We ran r²SCAN+rVV10 on Ta2C(0001)/Mo2C(010) and found that its work of separation is 5.33 J/m², its shortest distance across is 2.17 Å and its contact potential is 0.65 eV.
We ran r²SCAN+rVV10 on P-3m1 La2O3(0001) on Cmcm Ta3N5(001) and found that its work of separation is 2.15 J/m², its shortest distance across is 1.90 Å and its interface dipole is -0.0837 eV.
We ran r²SCAN+rVV10 on I41/amd WB(001) on Fm-3m Cu(111) and found that its work of separation is 3.94 J/m², its shortest distance across is 2.12 Å and its contact potential is -0.282 eV.
We ran r²SCAN+rVV10 on Al(111)/NbSe2(0001) and found that its work of separation is 0.985 J/m², its shortest distance across is 2.54 Å and its contact potential is -1.59 eV.
We ran r²SCAN+rVV10 on LaGa2(10-11)/AgScO2(01-12), coincidence cell 2 (remark: this method failed a lab check: work of separation) and found that its work of separation is 1.55 J/m².
When HfMo2(111)/RuB2(100) is calculated with r²SCAN+rVV10, the work of separation is 5.29 J/m², the shortest distance across is 2.17 Å and the contact potential is -2.04 eV.
We ran r²SCAN+rVV10 on cubic LaAlO3(110)/SrO(100) and found that its work of separation is 0.83 J/m², its shortest distance across is 2.37 Å and its interface dipole is 2.02 eV.
We ran r²SCAN+rVV10 on the RuSi(110)/W(110) interface and found that its work of separation is 4.66 J/m², its work of adhesion (at most twice the metal's surface energy) is 4.66 J/m², its contact angle is 79 degrees and its spacing is 2.17 Å.
When Im-3m Li(100) on Pm-3n Cr3Si(100) is calculated with r²SCAN+rVV10, the work of separation is 2.17 J/m², the shortest distance across is 2.44 Å and the contact potential is -1.80 eV.
We ran r²SCAN+rVV10 on rhombohedral MoS2(0001)/AlGaAs2(112) [zincblende (110)] and found that its work of separation is 0.25 J/m², its shortest distance across is 3.41 Å and its interface dipole is 0.13 eV.
When Si(100)/SmSF(001) is calculated with r²SCAN+rVV10, the work of separation is 1.16 J/m², the shortest distance across is 2.34 Å and the interface dipole is 0.46 eV.
When Fm-3m LaN(100) on P4/nmm SrTiN2(001) is calculated with r²SCAN+rVV10, the work of separation is 1.77 J/m², the shortest distance across is 2.60 Å and the interface dipole is 0.950 eV.
When PtS2(0001)/Sb2Te3(0001) is calculated with r²SCAN+rVV10, the work of separation is 0.283 J/m², the shortest distance across is 3.42 Å and the interface dipole is 0.471 eV.
We ran r²SCAN+rVV10 on PdCoO2(0001)/Mo5Si3(110) and found that its work of separation is 5.44 J/m², its shortest distance across is 2.42 Å and its contact potential is 0.05 eV.
When NbAu2(10-11)/TaS2(0001) is calculated with r²SCAN+rVV10, the work of separation is 1.40 J/m², the shortest distance across is 2.36 Å and the contact potential is -1.36 eV.
When the MoO2(−101)/Re(0001) interface is calculated with r²SCAN+rVV10, the work of separation is 2.31 J/m², the work of adhesion (at most twice the metal's surface energy) is 2.31 J/m², the contact angle is 106 degrees and the spacing is 1.10 Å.
We ran r²SCAN+rVV10 on PdGa(100)/CaMgC2O6(10-14) (remark: this method failed a lab check: work of separation) and found that its work of separation is 0.54 J/m².
When PtSi(011)/cubic TaN(100), coincidence cell 2 is calculated with r²SCAN+rVV10, the work of separation is 2.08 J/m², the shortest distance across is 1.81 Å and the contact potential is 1.86 eV.
We ran r²SCAN+rVV10 on Pb(111) on B-ended NbB2(0001) (aluminium diboride structure) and found that its work of separation is 1.49 J/m², its work of adhesion (at most twice the metal's surface energy) is 0.93 J/m², its contact angle is 0 degrees and its spacing is 2.49 Å.
We ran r²SCAN+rVV10 on Mo5Si3(110)/MgNb2O6(010) (remark: this method failed a lab check: work of separation) and found that its work of separation is 1.77 J/m².
We ran r²SCAN+rVV10 on Pm-3m SrTiO3(100) on Fm-3m SrTe(100) and found that its work of separation is 0.69 J/m², its shortest distance across is 2.55 Å and its interface dipole is 0.14 eV.
When Pnma NiSi(011) on Fm-3m CoSi2(111) is calculated with r²SCAN+rVV10, the work of separation is 2.94 J/m², the shortest distance across is 2.23 Å and the contact potential is -0.443 eV.
We ran r²SCAN+rVV10 on Fm-3m SrS(100) on F-43m BN(110) and found that its work of separation is 0.343 J/m², its shortest distance across is 3.09 Å and its interface dipole is -0.242 eV.
We ran r²SCAN+rVV10 on Ni3Si(100)/α-W(100) and found that its work of separation is 5.70 J/m², its shortest distance across is 2.36 Å and its contact potential is 0.656 eV.